DFT results

Within r2SCAN, monoclinic Li2 Mg3 O6 Pb1 [C2/m, no. 12] is found to have a principal component of the electric field gradient at the lithium site of -0.055 ×10²¹ V/m², a (Vxx − Vyy)/Vzz at the Li site of 0.10, an abs(CQ) for Li of 0.054 MHz, a highest-frequency Li NQR line of 0.027 MHz, a principal component of the electric field gradient at the lead site of -8.28 ×10²¹ V/m² and a (Vxx − Vyy)/Vzz at the Pb site of 0.60.